compound; space group; functional; result
Ti2NbWCu2; P4mm; AM05; "unit cell volume 88.16 Å³; number of atoms in the cell 6"
hexagonal HS6Ta3Tl2; No. 193; r²SCAN+rVV10; unit cell volume (24 atoms) 478.8 Å³
triclinic B2KO5TlZn; No. 2; r2SCAN meta-GGA; "unit cell volume 301.6 Å³; number of atoms in the cell 20"
cubic Be3HgSe4; No. 215; r²SCAN-L; unit cell volume (Z = 1) 161.3 Å³
β-ClCu; -; r2SCAN meta-GGA; "unit cell volume 76.85 Å³; number of atoms in the cell 4; volume per atom 19.21 Å³"
tetragonal N2NbZr; No. 123; rev-vdW-DF2; "unit cell volume 45.76 Å³; number of formula units Z 1"
tetragonal As2GeMn; No. 122; revPBE; unit cell volume (16 atoms) 388.5 Å³
cubic CdSe4Zn3; No. 215; r²SCAN+rVV10; "unit cell volume 190.7 Å³; number of formula units Z 1; volume per atom 23.84 Å³"
orthorhombic BaBr2; -; DFT (PBEsol); unit cell volume (Z = 4) 394.0 Å³
rhombohedral Br2CsI; No. 166; HSE06 hybrid DFT; "unit cell volume (hexagonal axes) 511.1 Å³; number of atoms in the cell 12"
orthorhombic Cl2LiO4Sb3; No. 38; vdW-DF3-opt2; "unit cell volume (20 atoms) 329.4 Å³; volume per atom 16.47 Å³"
Na2Ag3Br5; C2/m; DFT (PBEsol); unit cell volume (Z = 2) 479.1 Å³
FrH; P63/mmc; r2SCAN meta-GGA; unit cell volume (Z = 2) 166.2 Å³
CdGeP2 chalcopyrite; -; PBE0; "unit cell volume 358.9 Å³; number of atoms in the cell 16; volume per atom 22.43 Å³"
cubic perovskite CaO3Sn; No. 221; DFT (PBEsol); unit cell volume (Z = 1) 65.12 Å³
trigonal HgTe2Zn; No. 156; Stillinger-Weber (force field); "unit cell volume 123.5 Å³; number of atoms in the cell 4; volume per atom 30.88 Å³"
rhombohedral AgCu2Ni; No. 160; DFT (PBEsol); "unit cell volume (hexagonal axes, Z = 6) 300.6 Å³; volume per atom 12.52 Å³"
orthorhombic SeTe3V6; No. 38; r²SCAN+D3(BJ); "unit cell volume 368.1 Å³; number of formula units Z 2"
monoclinic AsBa4Br2Rh; No. 10; r2SCAN meta-GGA; "unit cell volume 296.5 Å³; number of atoms in the cell 8"
L10 AgAu; No. 123; MACE-MPA-0 (machine-learned potential); "unit cell volume 35.94 Å³; number of formula units Z 1"
V4Mo; R-3m; HSE06 hybrid DFT; "unit cell volume (hexagonal axes) 201.8 Å³; number of atoms in the cell 15"
EuMnCoAs2; I-4m2; DFT (PBEsol); "unit cell volume 162.6 Å³; number of formula units Z 2"
tetragonal Ir2KP2; No. 139; r2SCAN meta-GGA; "unit cell volume 202.6 Å³; number of formula units Z 2"
SiGe; Pmma; HSE06 hybrid DFT; unit cell volume (4 atoms) 85.37 Å³
NiCu8Sb3; I-4m2; DFT (PBEsol); "unit cell volume 335.2 Å³; number of atoms in the cell 24"
cubic Cs2LiSb; No. 216; r2SCAN meta-GGA; unit cell volume (Z = 4) 626.8 Å³
ZnNi; R-3m; PET-OMat-S (machine-learned potential); "unit cell volume (hexagonal axes) 232.4 Å³; number of atoms in the cell 18; volume per atom 12.91 Å³"
orthorhombic F3NbO; No. 63; r²SCAN+rVV10; unit cell volume (Z = 4) 256.2 Å³
CaRuO5; P-1; r2SCAN meta-GGA; "unit cell volume 985.6 Å³; number of atoms in the cell 70"
tetragonal NW; No. 139; PBE+D3(BJ); unit cell volume (8 atoms) 94.03 Å³
CrIr2Pt; P3121; r2SCAN meta-GGA; unit cell volume (12 atoms) 169.0 Å³
ceria (CeO2); Fm-3m; r²SCAN, at 300 K with vibrations; "unit cell volume (12 atoms) 162.8 Å³; volume per atom 13.57 Å³"